* LiScSn2O6 in R3: r²SCAN density 5.581 g/cm³, mean distance to the closest neighbouring atom 2.041 Å, a 5.302 Å, length of lattice vector c 14.13 Å, mean distance between the scandium site and the 6 closest atoms 2.120 Å
* CH3CsN2O in P212121, conduction-band electrons: HSE06+SOC thermopower at room temperature for a doping level of 1e+18 cm⁻³ -462 uV/K, thermopower at room temperature for a doping level of 1e+19 cm⁻³ -268 uV/K, thermopower at room temperature for a doping level of 1e+20 cm⁻³ -104 uV/K
* Ba2Cu2PuSe5 in C2/m: r2SCAN+rVV10 mean net atomic charge of Ba from Bader analysis 1.44 e, mean net atomic charge of Cu from Bader analysis 0.36 e, mean net atomic charge of Pu from Bader analysis 1.75 e, mean net atomic charge of Se from Bader analysis -1.07 e
* Ba4ZnBi4 in P42/nmc: r2SCAN+rVV10 Bader volume averaged over Ba sites 31.5 Å^3, Bader volume averaged over Zn sites 18.2 Å^3, Bader volume averaged over Bi sites 55.9 Å^3
* C2H4N8O2Zn in C2/c: r2SCAN+rVV10 main component V_zz of the EFG tensor at O -14.4 ×10²¹ V/m², EFG asymmetry parameter η at the O site 0.63, O quadrupolar coupling constant C_Q (absolute value) 8.90 MHz, highest-frequency O NQR line 2.50 MHz
* CaCoOsO6 in P312: r2SCAN+U shifted to the HSE06 gap real part of the refractive index at 589 nm with the electric field perpendicular to c 2.98, index of refraction along c at a wavelength of 589 nm 3.55
* Bi2Te3 in P63mc, (10-10) surface: r2SCAN+D4 surface formation energy 0.47 J/m²
* SrCaSnN in Cmcm: r²SCAN spectral reflectance R(λ) at 450 nm 38 %, spectral reflectance R(λ) at 550 nm 42 %, spectral reflectance R(λ) at 633 nm 47 %, spectral reflectance R(λ) at 650 nm 48 %